Computed values

Q: What does r²SCAN give for Gd₃AlCrS₇ (P1, #1)?
A: The root-mean-square displacement of Gd along one axis at 0 K is 0.037 angstrom, the root-mean-square displacement of Al along one axis at 0 K is 0.050 angstrom, the root-mean-square displacement of Cr along one axis at 0 K is 0.047 angstrom and the root-mean-square displacement of S along one axis at 0 K is 0.051 angstrom.

Task: estimate the r²SCAN result for LaBi2O4Br (P4/mmm) (+0.8% uniaxial strain along [100]) (remark: without LO-TO splitting).
Answer: maximum zone-center phonon frequency (no LO-TO splitting) 509 cm-1